DFT results

1. CaC2-type lutetium dicarbide: r²SCAN plasma frequency along the a axis 6.9 eV, ħω_p,c 8.5 eV
2. Ti-Ni-Ir compound TiNiIr (P6₃/mmc, no. 194): r²SCAN ħω_p 4.2 eV, root-mean-square Fermi velocity 0.36 ×10⁶ m/s, spin-summed density of states at the Fermi energy 0.68 per eV per atom, total e–ph coupling constant 0.40, electron–phonon transport coupling constant λtr 0.41, median phonon energy weighted by α_tr²F(ω)/ω 19 meV
3. B2 ScAg: r²SCAN ħω_p 5.4 eV, root-mean-square Fermi velocity 0.57 ×10⁶ m/s, spin-summed density of states at the Fermi energy 0.68 per eV per atom, total e–ph coupling constant 0.40, electron–phonon transport coupling constant λtr 0.51, median phonon energy weighted by α_tr²F(ω)/ω 7.2 meV
4. Mg₂Ni₃Si Laves phase: r²SCAN ħω_p 3.8 eV, root-mean-square Fermi velocity 0.43 ×10⁶ m/s, spin-summed density of states at the Fermi energy 0.38 per eV per atom, total e–ph coupling constant 0.16, electron–phonon transport coupling constant λtr 0.18, median phonon energy weighted by α_tr²F(ω)/ω 23 meV
5. indium tin antimonide InSnSb (P3m1, no. 156): r²SCAN ħω_p 6.0 eV, root-mean-square Fermi velocity 1.08 ×10⁶ m/s, logarithmic average phonon frequency ω_log 8.0 meV, root-mean-square phonon energy ħω_2 weighted by electron–phonon coupling 9.8 meV, EPC constant λ × second moment of the phonon energy ⟨ω²⟩ 63 meV², energy below which phonons contribute 50% of the EPC constant λ 8.8 meV
6. ScAu3 (Pmmn): PBEsol + SOC plasma frequency along the a axis 4.9 eV, plasma frequency along the b axis 4.2 eV, ħω_p,c 3.5 eV
7. La₅AsTe₄ (I4/mmm, no. 139): r²SCAN ħω_p 3.9 eV, root-mean-square Fermi velocity 0.58 ×10⁶ m/s, spin-summed density of states at the Fermi energy 0.57 per eV per atom, total e–ph coupling constant 0.37, electron–phonon transport coupling constant λtr 0.43, median phonon energy weighted by α_tr²F(ω)/ω 10 meV
8. Nb₂CAs MAX phase (P6₃/mmc, no. 194): r²SCAN ħω_p 5.1 eV, root-mean-square Fermi velocity 0.66 ×10⁶ m/s, logarithmic average phonon frequency ω_log 27 meV, root-mean-square phonon energy ħω_2 weighted by electron–phonon coupling 35 meV, EPC constant λ × second moment of the phonon energy ⟨ω²⟩ 540 meV², energy below which phonons contribute 50% of the EPC constant λ 24 meV
9. Fe-Pt compound FePt₂ (I4/mmm, no. 139): GGA-PBEsol ωp for majority-spin electrons 5.3 eV, majority-spin electronic density of states N_↑(EF) 0.22 per eV per atom, majority-spin electron–phonon coupling constant λ 0.14, majority-spin transport electron-phonon coupling constant 0.13, spin-resolved plasma frequency (minority channel) 4.4 eV, minority-spin electronic density of states N_↓(EF) 0.44 per eV per atom
10. rock-salt yttrium monoselenide (Fm-3m, no. 225): r²SCAN ħω_p 6.5 eV, root-mean-square Fermi velocity 0.88 ×10⁶ m/s, spin-summed density of states at the Fermi energy 0.50 per eV per atom, total e–ph coupling constant 0.96, electron–phonon transport coupling constant λtr 1.46, median phonon energy weighted by α_tr²F(ω)/ω 8.5 meV
11. Ca-Ga compound Ca₃Ga₅ (Cmcm, no. 63): r²SCAN ħω_p 2.9 eV, root-mean-square Fermi velocity 0.55 ×10⁶ m/s, logarithmic average phonon frequency ω_log 16 meV, root-mean-square phonon energy ħω_2 weighted by electron–phonon coupling 18 meV, EPC constant λ × second moment of the phonon energy ⟨ω²⟩ 79 meV², energy below which phonons contribute 50% of the EPC constant λ 17 meV
12. ScAl3 (P63/mmc): r²SCAN ħω_p 4.3 eV, root-mean-square Fermi velocity 0.72 ×10⁶ m/s, spin-summed density of states at the Fermi energy 0.24 per eV per atom, total e–ph coupling constant 0.19, electron–phonon transport coupling constant λtr 0.20, median phonon energy weighted by α_tr²F(ω)/ω 30 meV